Calculated properties

| formula | symmetry | theory | result |
|---|---|---|---|
| CuIn2AsSe2 | I-4m2, tetragonal | r²SCAN | cell volume 310.9 Å³; number of atoms in the cell 12; volume per atom 25.91 Å³ |
| PbBiFeTiO6 | Imm2, orthorhombic | PBEsol | cell volume (Z = 2) 262.9 Å³ |
| Ba2ZnSe3 | Pnma | r²SCAN+rVV10 | cell volume (24 atoms) 709.2 Å³; volume per atom 29.55 Å³ |
| ScNbO4 | P21/c, monoclinic | r²SCAN | cell volume (Z = 2) 142.7 Å³; volume per atom 11.89 Å³ |
| Cu3Ni | Pm-3m, cubic | PBEsol | cell volume 43.99 Å³; number of atoms in the cell 4 |
| LaMg2Ga2 | I4/mmm, tetragonal | r²SCAN | cell volume (10 atoms) 229.0 Å³; volume per atom 22.90 Å³ |
| Sr6Te2SeI6 | C2/m, monoclinic | HSE06+D3 | cell volume 1254 Å³; number of formula units Z 2 |
| orthorhombic tridymite (SiO2) | C2221, orthorhombic | PBE | cell volume (24 atoms) 377.2 Å³; volume per atom 15.72 Å³ |
| SrRh2GeP | I4mm | HSE06 | cell volume 179.4 Å³; number of formula units Z 2 |
| Pd3AgAu4In4 | P3m1, trigonal | SevenNet-0 (machine-learned potential) | cell volume 223.7 Å³; number of atoms in the cell 12; volume per atom 18.64 Å³ |
| Na2Ti2As2O | I4/mmm, tetragonal | r²SCAN | cell volume 251.4 Å³; number of formula units Z 2; volume per atom 17.96 Å³ |
| PbSiO4 | Cmmm, orthorhombic | r²SCAN | cell volume (12 atoms) 128.5 Å³ |
| MnFeSi8 | Cmmm, orthorhombic | BEEF-vdW | cell volume (20 atoms) 288.3 Å³ |
| Cu9Mg2GaSn4Te16 | P-4, tetragonal | r²SCAN+rVV10 | cell volume 919.0 Å³; number of formula units Z 1; volume per atom 28.72 Å³ |
| Cd2HgBe2Se5 | R3m, rhombohedral | TM | cell volume (hexagonal axes) 705.8 Å³; number of formula units Z 3 |
| NdMnNi3B | P6/mmm, hexagonal | r²SCAN | cell volume (Z = 2) 161.0 Å³; volume per atom 13.42 Å³ |
| Hf2TiC2 | C2/m, monoclinic | PBEsol | cell volume 274.4 Å³; number of formula units Z 4; volume per atom 13.72 Å³ |
| Sr2CuO2Cl | R-3m, rhombohedral | r²SCAN | cell volume (hexagonal axes, Z = 3) 382.8 Å³ |
| CsKAuBi | Ama2 | r²SCAN+rVV10 | cell volume (16 atoms) 624.2 Å³ |
| C12H4N4S3 | Pna21 | r²SCAN+D3(BJ) | cell volume 1123 Å³; number of atoms in the cell 92 |
| BaB2O3F2 | C2, monoclinic | HSE06 | cell volume (Z = 2) 179.0 Å³ |
| ZrZnGa2 | P4/mmm, tetragonal | OFR2 | cell volume (4 atoms) 64.67 Å³ |
| Mg3CdHf4Co6 | Pm, monoclinic | r²SCAN | cell volume (14 atoms) 224.0 Å³ |
| LaLuN2 | P4/mmm | PBEsol | cell volume (4 atoms) 63.05 Å³; volume per atom 15.76 Å³ |